Simulation summary

Crystal  Space group  Theory  Remark  Result
YSeCl  F-43m, No. 216  HSE  -  unit-cell volume (Z = 4) 305.7 Å³
CaLi2Si  P4/mmm, No. 123  SevenNet-l3i5 (machine-learned potential)  -  conventional cell volume (Z = 1) 78.68 Å³
La2Mg3O6  R3m, No. 160  SevenNet-l3i5 (machine-learned potential)  -  unit cell volume (hexagonal axes, Z = 3) 516.6 Å³; volume per atom 15.65 Å³
CoMgCuO3  P21/c, No. 14  r²SCAN+U  -  cell volume V (24 atoms) 230.6 Å³
Cu3MgO4  P4mm, No. 99  LDA  -  unit-cell volume 85.25 Å³; number of atoms in the cell 8
PdPtGe  P4/nmm  SOGGA  -  unit cell volume (Z = 2) 92.27 Å³
Mn2SrAs2  P-3m1, No. 164  GGA-PBEsol  not the ground state  unit-cell volume 98.11 Å³; number of atoms in the cell 5
Y2Rh6BC  Fm-3m  HISS  -  cell volume 564.3 Å³; number of atoms in the cell 40; volume per atom 14.11 Å³
AlV2C MAX phase  P63/mmc, No. 194  r²SCAN-L  -  cell volume V (8 atoms) 94.72 Å³
Bi2Ir  P21/c, No. 14  GGA-PBE  -  volume of the conventional unit cell (12 atoms) 313.2 Å³
TiGeO4  Cmmm, No. 65  rigid-ion Morse (force field)  -  unit-cell volume 119.1 Å³; number of atoms in the cell 12
Kr  Fm-3m  r²SCAN+D3(BJ)  -  unit cell volume (4 atoms) 179.0 Å³; volume per atom 44.74 Å³
ordered In0.75Al0.25P  Cm, No. 8  GGA-PBEsol  -  cell volume 385.4 Å³; number of atoms in the cell 16
GaInPSb  Pmm2, No. 25  r²SCAN+rVV10  -  cell volume V 214.2 Å³; number of formula units Z 2
Li2SiF6  P321, No. 150  HSE  -  cell volume (27 atoms) 267.9 Å³
Ni8Si2P  C2/m, No. 12  r²SCAN  -  unit cell volume 238.0 Å³; number of atoms in the cell 22
Li2GeMoO6  R-3, No. 148  WC  -  unit cell volume (hexagonal axes) 286.4 Å³; number of atoms in the cell 30
In2BaTe2  R-3m, No. 166  rev-vdW-DF2  -  unit cell volume (hexagonal axes) 550.8 Å³; number of atoms in the cell 15; volume per atom 36.72 Å³
SrPbF4  R-3m  PBEsol+D3  -  unit cell volume (hexagonal axes, 18 atoms) 296.1 Å³
Tc5Re4Ge  Amm2, No. 38  r²SCAN  -  cell volume V (20 atoms) 287.4 Å³
Y3GeN  P4/mbm, No. 127  GGA-PBEsol  -  unit-cell volume 203.0 Å³; number of atoms in the cell 10
InCu2ScO4  P-3m1, No. 164  r²SCAN  -  unit cell volume (Z = 1) 106.3 Å³
β-ZrSi  Cmcm  BEEF-vdW  -  unit cell volume 141.2 Å³; number of formula units Z 4; volume per atom 17.65 Å³
BiSbGeO5  Cm, No. 8  BEEF-vdW  -  unit-cell volume 489.0 Å³; number of formula units Z 4; volume per atom 15.28 Å³
YHSSe  P21/m, No. 11  MACE-MPA-0 (machine-learned potential)  -  unit-cell volume 169.0 Å³; number of formula units Z 2
MnNa2TeO6  P-31c, No. 163  GGA-PBE  -  cell volume (20 atoms) 248.6 Å³; volume per atom 12.43 Å³
ZrHg3S2F6  P-3m1, No. 164  r²SCAN  -  volume of the conventional unit cell 228.1 Å³; number of formula units Z 1
Al2Ga2PAs3  Amm2, No. 38  LDA  -  cell volume V 346.3 Å³; number of atoms in the cell 16; volume per atom 21.65 Å³
Rb2K2LiF5  C2/m, No. 12  r²SCAN  -  unit-cell volume 364.2 Å³; number of atoms in the cell 20
Hg4Pb2Se3S3  P1, No. 1  r²SCAN  -  volume of the unit cell (12 atoms) 354.3 Å³
FeTe  Cmme  r²SCAN+rVV10  -  cell volume (Z = 4) 201.1 Å³
ScSiBi4  C2/m, No. 12  r²SCAN+rVV10  -  unit cell volume 4317 Å³; number of formula units Z 24